Calculated properties

Tm(OH)2Cl in Pnma; r2SCAN+rVV10; bulk-to-shear modulus ratio: 1.70; speed of sound (longitudinal): 4.48 km/s; sound velocity v_T (shear mode): 2.57 km/s; Debye-averaged speed of sound: 2.85 km/s; Debye temperature: 380 K; minimum phonon thermal conductivity: 1.1 W/m·K
Sc6In2B in Fm-3m; r²SCAN (remark: metallic, and in good metals electrons carry most of the heat); bulk-to-shear modulus ratio: 1.36; speed of sound (longitudinal): 5.66 km/s; sound velocity v_T (shear mode): 3.45 km/s; Debye-averaged speed of sound: 3.81 km/s; Debye temperature: 407 K; minimum phonon thermal conductivity: 0.90 W/m·K
Sc4CO in Imma; r²SCAN (remark: metallic, and in good metals electrons carry most of the heat); bulk-to-shear modulus ratio: 1.68; speed of sound (longitudinal): 7.21 km/s; sound velocity v_T (shear mode): 4.15 km/s; Debye-averaged speed of sound: 4.61 km/s; Debye temperature: 541 K; minimum phonon thermal conductivity: 1.3 W/m·K
Ti-Cu-In compound TiCu4In in F-43m; r²SCAN (remark: metallic, and in good metals electrons carry most of the heat); bulk-to-shear modulus ratio: 2.35; speed of sound (longitudinal): 5.06 km/s; sound velocity v_T (shear mode): 2.64 km/s; Debye-averaged speed of sound: 2.95 km/s; Debye temperature: 366 K; minimum phonon thermal conductivity: 1.0 W/m·K
La2CuSbS6 in P2_1/c; r²SCAN; bulk-to-shear modulus ratio: 3.30; speed of sound (longitudinal): 4.55 km/s; sound velocity v_T (shear mode): 2.11 km/s; Debye-averaged speed of sound: 2.38 km/s; Debye temperature: 252 K; minimum phonon thermal conductivity: 0.62 W/m·K
Zr-Rh-Al compound ZrRh3Al2 in P4/mmm; r²SCAN (remark: metallic, and in good metals electrons carry most of the heat); bulk-to-shear modulus ratio: 2.22; speed of sound (longitudinal): 6.09 km/s; sound velocity v_T (shear mode): 3.23 km/s; Debye-averaged speed of sound: 3.61 km/s; Debye temperature: 440 K; minimum phonon thermal conductivity: 1.2 W/m·K
Ti-Ta-Mo compound Ti6Ta2Mo in P-3; r²SCAN (remark: metallic, and in good metals electrons carry most of the heat); bulk-to-shear modulus ratio: 2.97; speed of sound (longitudinal): 5.08 km/s; sound velocity v_T (shear mode): 2.45 km/s; Debye-averaged speed of sound: 2.76 km/s; Debye temperature: 318 K; minimum phonon thermal conductivity: 0.84 W/m·K
Ba-Mg-Ga compound Ba2Mg12Ga7 in P-3; r²SCAN (remark: metallic, and in good metals electrons carry most of the heat); bulk-to-shear modulus ratio: 3.52; speed of sound (longitudinal): 4.07 km/s; sound velocity v_T (shear mode): 1.85 km/s; Debye-averaged speed of sound: 2.08 km/s; Debye temperature: 217 K; minimum phonon thermal conductivity: 0.53 W/m·K
strontium phosphide SrP4 in P2_1/c; r2SCAN+rVV10; bulk-to-shear modulus ratio: 2.46; speed of sound (longitudinal): 5.20 km/s; sound velocity v_T (shear mode): 2.67 km/s; Debye-averaged speed of sound: 2.99 km/s; Debye temperature: 304 K; minimum phonon thermal conductivity: 0.68 W/m·K
La-Zn-Ga compound LaZn6Ga2 in P4/mmm; r²SCAN (remark: metallic, and in good metals electrons carry most of the heat); bulk-to-shear modulus ratio: 1.94; speed of sound (longitudinal): 4.36 km/s; sound velocity v_T (shear mode): 2.41 km/s; Debye-averaged speed of sound: 2.68 km/s; Debye temperature: 310 K; minimum phonon thermal conductivity: 0.77 W/m·K
Ba-Cd-Bi compound Ba2Cd3Bi4 in Cmce; r2SCAN+rVV10 (remark: metallic, and in good metals electrons carry most of the heat); bulk-to-shear modulus ratio: 2.15; speed of sound (longitudinal): 2.81 km/s; sound velocity v_T (shear mode): 1.51 km/s; Debye-averaged speed of sound: 1.68 km/s; Debye temperature: 159 K; minimum phonon thermal conductivity: 0.33 W/m·K
magnesium metagermanate in Pbca; r²SCAN; bulk-to-shear modulus ratio: 1.80; speed of sound (longitudinal): 6.94 km/s; sound velocity v_T (shear mode): 3.92 km/s; Debye-averaged speed of sound: 4.36 km/s; Debye temperature: 579 K; minimum phonon thermal conductivity: 1.6 W/m·K [expt.: MgGeO3 (ilmenite structure, R-3): longitudinal speed of sound 7.97 km/s (polycrystal), transverse speed of sound 4.21 km/s (polycrystal)]